Computed values

Compound & Space group & System & Theory & Result \\
\hline
Ni$_3$CoFe$_4$B$_4$ & Amm2 & - & PBEsol & formation energy -0.33 eV/atom \\
Ba5BiSbO2 & Cm & - & PBEsol & hole mass (harmonic mean over directions) 1.098 m_e; energy of mixing from Ba5Bi2O2 and Ba5Sb2O2 in the C2/m structure 0.475 meV/atom \\
CuMgP2O7 & P-1 & - & r2SCAN & hole mass (at 2° from c) 3.6 m_e; hole mass (at 5° from [1−10]) 13 m_e \\
Sc3CSb & Cmcm & - & r2SCAN & electrons outside the atoms per formula unit 0.14 \\
NbTaIn$_2$O$_8$ & P2 & - & DD-RSH-CAM & onset of strong absorption (10 per μm) 6.405 eV; reflectance at 589 nm 11.40 %; refractive index at 589 nm 2.019; extinction coefficient at 589 nm 0.000; refractive index at 193 nm 2.836; extinction coefficient at 193 nm 0.158 \\
InSbF$_6$ & C2/m & ε = +3% along [100], all other strain components zero & PET-MAD-S 1.6 (machine-learned potential) & energy relative to the unstrained cell 1.592 meV/atom; uniaxial stress, positive in tension 0.958 GPa \\
ZnLi$_2$Au & F-43m & - & WC & density of states within about 0.2 eV of the Fermi level 0.315 states/eV per atom; mean Fermi velocity 9.646 10⁵ m/s \\
Ga$_5$Zn$_{12}$Y$_2$ & R-3m & - & r2SCAN & states at the Fermi level 0.23 per eV per atom \\
CrMnRh6 & P-6m2 & - & r2SCAN & states at the Fermi level per eV per atom of its element (Cr 3d) 1.08; states at the Fermi level per eV per atom of its element (Mn 3d) 0.45; states at the Fermi level per eV per atom of its element (Rh 4d) 0.99 \\
MoW$_3$Se$_4$S$_4$ & P-6m2 & - & r²SCAN shifted to the HSE06 gap with spin–orbit coupling & theoretical onset above band gap 1.04 eV; onset of direct absorption at 10 per μm 2.10 eV; direct absorption at 589 nm 10 per μm; efficiency of an ideal solar cell 0.5 μm thick by direct absorption 8.5 % \\
W$_5$NbTaAl & Pm & - & MACE-MPA-0 (machine-learned potential) & formation energy 0.00 eV/atom \\
Ce$_2$BaSe$_3$ & P-3m1 & - & HSE06 & density of states within about 0.2 eV of the Fermi level 0.907 states/eV per atom; spin polarisation near the Fermi level 69.91 %; largest spin moment on one atom 1.254 μB \\
ordered Sn$_{0.25}$Si$_{0.25}$Ge$_{0.5}$ & P3m1 & - & r2SCAN & theoretical band gap 0.00 eV \\
La6CuSn2 & P-62m & - & r2SCAN & field gradient Vzz (Cu) 1.67 ×10²¹ V/m²; field gradient's asymmetry (Cu) 0.00; quadrupole coupling size (Cu) 8.87 MHz; highest NQR line (Cu) 4.44 MHz; field gradient Vzz (Sn) -2.32 ×10²¹ V/m²; field gradient's asymmetry (Sn) 0.01 \\
Zn$_2$Mg$_6$La & P4/mmm & - & r2SCAN & reflectance (450 nm) 77 %; reflectance (550 nm) 74 %; reflectance (633 nm) 72 %; reflectance (650 nm) 71 % \\
AuAg$_3$Ca$_4$ & Pmm2 & - & r2SCAN & resistivity times mean free path along worst axis 18.7 ×10⁻¹⁶ Ω m² \\